## monoclinic Ta4TiSc3C8 in C2/m, no. 12
DFT-r2SCAN results
density: 9.15 g/cm³
energy above competing phases: 2 meV/atom
cohesive energy: 7.69 eV/atom
states at Fermi level: 0.15 per eV per atom

## zirconium yttrium oxide glass (Y/(Zr+Y) = 0.48)
r²SCAN+rVV10 results
remark: a learned potential made the glass
density: 5.263 g/cm³
Young's modulus: 132.853 GPa
mean coordination of the cations: 6.368
mean bond length: 2.214 Å
formation energy: -3.757 eV/atom

## monoclinic VRhOF4 in Pc, no. 7
r²SCAN+U results
density: 5.06 g/cm³
energy above competing phases: 57 meV/atom
states at Fermi level: 0.27 per eV per atom

## orthorhombic Rh2CoZr in Cmcm, no. 63
DFT-r2SCAN results
density: 9.94 g/cm³
energy above competing phases: 93 meV/atom
cohesive energy: 5.85 eV/atom
states at Fermi level: 0.56 per eV per atom

## silicon calcium magnesium oxide glass (Ca/(Si+Ca+Mg) = 0.39, Mg/(Si+Ca+Mg) = 0.11)
r²SCAN+rVV10 results
remark: a learned potential made the glass
density: 2.783 g/cm³
Young's modulus: 77.417 GPa
mean coordination of the cations: 4.971
mean bond length: 2.050 Å
formation energy: -3.175 eV/atom

## cubic CaHF (calcium hydride fluoride) in F-43m, no. 216
DFT-HSE06 results
density: 2.460 g/cm³
mean distance to the nearest neighbour: 2.362 Å
mean distance from F to its 4 nearest neighbours: 2.362 Å
mean distance from H to its 4 nearest neighbours: 2.362 Å

## La/Si-doped HfO₂ glass (19 cation % La and 5 cation % Si)
r²SCAN+rVV10 results
remark: a learned potential made the glass
density: 8.627 g/cm³
Young's modulus: 129.409 GPa
mean coordination of the cations: 6.449
mean bond length: 2.175 Å
formation energy: -3.724 eV/atom

## hexagonal Ni3V in P63/mmc, no. 194
DFT-r2SCAN results
density: 8.652 g/cm³
mean distance to the nearest neighbour: 2.465 Å
lattice constant a: 4.941 Å
lattice constant c: 4.122 Å
mean distance from the V site to its 12 nearest neighbours: 2.490 Å

## triclinic HfLaSbO6 in P-1, no. 2
r²SCAN+rVV10 results
density: 7.52 g/cm³
energy above competing phases: 1 meV/atom
cohesive energy: 6.47 eV/atom

## cubic NiIrV6 in Pm-3, no. 200
DFT-r2SCAN results
density: 8.897 g/cm³
mean distance to the nearest neighbour: 2.396 Å
lattice constant a: 4.701 Å
mean distance from the V site to its 14 nearest neighbours: 2.732 Å

## tantalum silicon hafnium aluminum oxide glass (Si/(Ta+Si+Hf+Al) = 0.18, Hf/(Ta+Si+Hf+Al) = 0.17, Al/(Ta+Si+Hf+Al) = 0.11)
r²SCAN+rVV10 results
remark: a learned potential made the glass
density: 6.54 g/cm³

## trigonal Cu5Se3 in P-3m1, no. 164
r²SCAN+rVV10 results
density: 6.72 g/cm³
energy above competing phases: 59 meV/atom
cohesive energy: 3.71 eV/atom
states at Fermi level: 0.51 per eV per atom

## Fe-Co-Ta glass (27 at.% Co and 11 at.% Ta, balance Fe)
DFT-r2SCAN results
remark: a learned potential made the glass
density: 9.461 g/cm³
mean coordination: 12.685
mean bond length: 2.611 Å
formation energy: 0.083 eV/atom

## orthorhombic CaIrO3 (calcium iridate) in Pnma, no. 62
DFT-r2SCAN results
density: 8.15 g/cm³
energy above competing phases: 39 meV/atom
cohesive energy: 5.41 eV/atom
states at Fermi level: 0.32 per eV per atom

## tetragonal Rh5Ti4Zr in P4/mmm, no. 123
DFT-r2SCAN results
remark: elastically unstable
density: 8.64 g/cm³

## rhombohedral RhLu3O in R-3c, no. 167
DFT-r2SCAN results
density: 11.38 g/cm³
mean distance to the nearest neighbour: 2.406 Å
lattice constant a: 6.457 Å
lattice constant c: 15.62 Å
mean distance from the Rh site to its 3 nearest neighbours: 2.646 Å

## tetragonal AlAu2ReSi in P4/nmm, no. 129
DFT-r2SCAN results
density: 14.00 g/cm³
energy above competing phases: 7 meV/atom
cohesive energy: 4.87 eV/atom
states at Fermi level: 0.19 per eV per atom

## orthorhombic Ti2Te in Pnma, no. 62, no spin
DFT-r2SCAN results
density: 6.47 g/cm³
cohesive energy: 4.41 eV/atom
states at Fermi level: 0.603 per eV per atom

## monoclinic Cu5Mn in C2/m, no. 12
DFT-r2SCAN results
density: 8.61 g/cm³
energy above competing phases: 26 meV/atom
cohesive energy: 3.79 eV/atom
states at Fermi level: 0.35 per eV per atom

## ScP3N6 in P-1, no spin
r²SCAN+rVV10 results
density: 3.44 g/cm³
cohesive energy: 5.29 eV/atom

## monoclinic CoCu2TeO6 in C2/c, no. 15
r²SCAN+U results
density: 6.07 g/cm³

## cubic GaAgLu2 in Fm-3m, no. 225
DFT-r2SCAN results
density: 10.13 g/cm³
energy above competing phases: 12 meV/atom
cohesive energy: 4.08 eV/atom
states at Fermi level: 0.44 per eV per atom

## rhombohedral Sn2CdSb2 in R-3m, no. 166
r²SCAN+rVV10 results
density: 6.93 g/cm³
energy above competing phases: 104 meV/atom
cohesive energy: 2.71 eV/atom
states at Fermi level: 0.43 per eV per atom

## hexagonal Hg4Mg6Ba in P-6m2, no. 187
DFT-r2SCAN results
density: 6.88 g/cm³
energy above competing phases: -27 meV/atom
cohesive energy: 1.63 eV/atom
states at Fermi level: 0.36 per eV per atom

## orthorhombic Al3HfSi in Immm, no. 71
DFT-r2SCAN results
density: 5.68 g/cm³
energy above competing phases: 70 meV/atom
cohesive energy: 4.64 eV/atom
states at Fermi level: 0.34 per eV per atom

## amorphous Si94Ca6 oxide
r²SCAN+rVV10 results
remark: a learned potential made the glass
density: 2.353 g/cm³
Young's modulus: 69.956 GPa
mean coordination of the cations: 4.083
mean bond length: 1.682 Å
formation energy: -2.988 eV/atom

## amorphous Ge28Se49S23
r²SCAN+rVV10 results
remark: a learned potential made the glass
density: 3.64 g/cm³

## monoclinic Ta2Ba2S7 in C2/m, no. 12
r²SCAN+rVV10 results
density: 4.05 g/cm³

## amorphous Co61B34W5
DFT-r2SCAN results
remark: a learned potential made the glass
density: 8.87 g/cm³

## niobium titanium oxide glass (Ti/(Nb+Ti) = 0.46)
r²SCAN+rVV10 results
remark: a learned potential made the glass
density: 4.220 g/cm³
Young's modulus: 92.810 GPa
mean coordination of the cations: 5.635
mean bond length: 1.952 Å
formation energy: -3.034 eV/atom

## monoclinic CdHg2O2 in C2/m, no. 12
DFT-r2SCAN results
density: 10.53 g/cm³
cohesive energy: 2.20 eV/atom

## orthorhombic Cu3Ra2O5 in Cmmm, no. 65
r²SCAN+U results
density: 7.54 g/cm³
energy above competing phases: 43 meV/atom